PBE gives Ni<sub>6</sub>Cr<sub>2</sub>V<sub>7</sub> (No. 10) a net moment of 0.00 μB/formula unit. mTASK gives VCr<sub>3</sub>MgS<sub>8</sub> (No. 160) a net magnetic moment per f.u. of 9.00 Bohr magnetons. HSE06 predicts that OsFeO<sub>4</sub> (No. 109) has a total magnetic moment of 0.00 μB/formula unit. r2SCAN predicts that MoW<sub>2</sub>Se<sub>6</sub> (No. 189) has a net magnetic moment of 0.00 μB/formula unit. r2SCAN predicts that ScMo2N4 (Pnnm) has a total spin moment per formula unit of 0.00 μB. r2SCAN+U gives double perovskite MoNiBa<sub>2</sub>O<sub>6</sub> a total spin moment of 0.00 μB per formula unit. HSEsol gives CuSmSi (No. 194) (remark: another spin order may be lower) a total spin moment per formula unit of 5.14 μB. r2SCAN gives LiAsF6 (Fm-3m) a total spin moment of 0.00 μB per formula unit.